Simulation summary

- ZrZnGa2 (P4/mmm): SevenNet-l3i5 (machine-learned potential) conventional cell volume (Z = 1) 68.01 Å³, volume per atom 17.00 Å³
- Eu2Au4ZnGaIn2 (C222): SOGGA conventional cell volume (20 atoms) 428.7 Å³